First-principles data

| formula | space group | experimental value | theory | remark | result |
|---|---|---|---|---|---|
| iron sulfide Fe4S5 | P4/n, No. 85 | - | r2SCAN+rVV10 | - | energy above hull 7 meV/atom; cohesive energy 4.44 eV/atom; density 3.52 g/cm³ |
| thallium tin sulfide Tl4SnS3 | P4/ncc, No. 130 | density 7.85 g/cm³ (directly measured density) | r2SCAN+rVV10 | - | energy above hull 28 meV/atom; cohesive energy 3.18 eV/atom; density 7.89 g/cm³; formation energy with spin-orbit coupling -0.358 eV/atom |
| SiAsS3 | C2/m, No. 12 | - | r2SCAN+rVV10 | - | energy above hull 97 meV/atom; cohesive energy 3.84 eV/atom; density 2.97 g/cm³ |
| K3Ac2PuO6 | C2/m | - | r2SCAN meta-GGA | - | energy above hull 31 meV/atom; cohesive energy 5.24 eV/atom; density 6.57 g/cm³; formation energy with spin-orbit coupling -2.742 eV/atom |
| AgPSe3F6 | C2/m | - | r2SCAN+rVV10 | - | energy above hull 0.0 meV/atom; cohesive energy 3.67 eV/atom; density 4.58 g/cm³ |
| HgV2(P2O7)2 | P-1, No. 2 | - | r2SCAN+U | - | energy above hull 0.0 meV/atom; density 4.14 g/cm³; formation energy with spin-orbit coupling -2.358 eV/atom |
| C15H11Br2N3Zn | C2/c, No. 15 | - | r2SCAN+rVV10 | - | energy above hull 194 meV/atom; cohesive energy 5.11 eV/atom; density 2.16 g/cm³ |
| C14H10ClNO6 | P-1, No. 2 | - | r2SCAN+rVV10 | - | energy above hull 209 meV/atom; cohesive energy 5.25 eV/atom; density 1.69 g/cm³ |
| calcium tin telluride CaSn3Te4 | Cmmm, No. 65 | - | r2SCAN+rVV10 | - | energy above hull 30 meV/atom; cohesive energy 3.49 eV/atom; density 5.86 g/cm³; formation energy with spin-orbit coupling -0.651 eV/atom |
| calcium neptunium molybdenum oxide Ca2NpMoO6 | P2_1/c, No. 14 | - | r2SCAN+U | - | energy above hull 58 meV/atom; density 6.38 g/cm³ |
| SnO(SeO3) | Ima2, No. 46 | - | r2SCAN meta-GGA | - | energy above hull 72 meV/atom; cohesive energy 4.11 eV/atom; density 4.99 g/cm³; formation energy with spin-orbit coupling -1.244 eV/atom |
| thulium nitrate | P2_1/c, No. 14 | - | r2SCAN+rVV10 | 4f levels left out | energy above hull 0.0 meV/atom; density 3.86 g/cm³ |